Calculated properties

Crystal, Space group, Functional, Total (electronic + ionic) dielectric constant
KNaTeO₄, No. 26, r2SCAN meta-GGA, 8.9